Simulation summary

Al6FeP4Sm2 (R-3m) / DFT-PBE / unit cell volume (hexagonal axes, 39 atoms): 728.5 Å³
Mg4Pt2Cu (R-3m) / DFT-r2SCAN / cell volume V (hexagonal axes, Z = 3): 362.0 Å³
O5Sn2Zn (C2/c) / DFT-PBEsol / volume of the unit cell: 441.6 Å³ / number of formula units Z: 4 / volume per atom: 13.80 Å³
C2TaV (P4mm) / DFT-PBEsol / cell volume V: 120.1 Å³ / number of formula units Z: 3
Ga5ZnZr2 (Cmmm) / DFT-HSE06 / conventional cell volume (16 atoms): 277.0 Å³ / volume per atom: 17.31 Å³
Eu3Pt4Ge16 (I4/mmm) / PBE+U / cell volume (46 atoms): 978.9 Å³
Hf2O6Ti (P4_2/mnm) / DFT-HSE06 / cell volume V: 212.0 Å³ / number of formula units Z: 2
NaLi3F4 (R-3m) / DFT-r2SCAN / unit cell volume (hexagonal axes): 214.8 Å³ / number of atoms in the cell: 24 / volume per atom: 8.950 Å³
CaGa2O4 (Cmcm) / r2SCAN+D3(BJ)-ATM / cell volume V (Z = 4): 287.9 Å³
F5In4Li (I4/m) / DFT-PBEsol / cell volume: 325.7 Å³ / number of atoms in the cell: 20
MgNScY2 (P4/mmm) / DFT-PBEsol / conventional cell volume (5 atoms): 104.5 Å³
BiLuO2 (R-3m) / DFT-r2SCAN / unit cell volume (hexagonal axes): 210.1 Å³ / number of formula units Z: 3
alpha-Sn (Fd-3m) / SevenNet-0 (machine-learned potential) / unit cell volume (8 atoms): 293.1 Å³
CP4Zr4 (I4/mmm) / PET-MAD-S 1.6 (machine-learned potential) / unit-cell volume: 436.2 Å³ / number of atoms in the cell: 18
V4GaC2As (P-6m2) / DFT-r2SCAN / volume of the unit cell: 94.42 Å³ / number of formula units Z: 1
RhAl (P3m1) / DFT-PBEsol / cell volume V (Z = 2): 56.98 Å³ / volume per atom: 14.24 Å³
Ca4HgSn2 (R-3m) / DFT (LDA) / cell volume V (hexagonal axes): 603.8 Å³ / number of formula units Z: 3
orthorhombic O5Tb2Ti / DFT-r2SCAN / volume of the unit cell (Z = 4): 433.6 Å³
RhAs2 (P21/c) / PET-OMAD-S (machine-learned potential) / volume of the unit cell (12 atoms): 206.3 Å³ / volume per atom: 17.19 Å³
La2InSi2 (Immm) / PET-OMAD-S (machine-learned potential) / unit cell volume (10 atoms): 240.5 Å³
CoFeLi2P2 (P-4m2) / WC / unit-cell volume: 77.64 Å³ / number of formula units Z: 1
cubic O3PbZr (Pm-3m) / PET-OMAD-S (machine-learned potential) / unit cell volume (Z = 1): 70.94 Å³ / volume per atom: 14.19 Å³
Ag2Pd4Zn3 (Immm) / DFT-r2SCAN / cell volume V: 268.2 Å³ / number of formula units Z: 2 / volume per atom: 14.90 Å³
N3ReW4 (P3m1) / DFT-r2SCAN / volume of the conventional unit cell (8 atoms): 91.84 Å³ / volume per atom: 11.48 Å³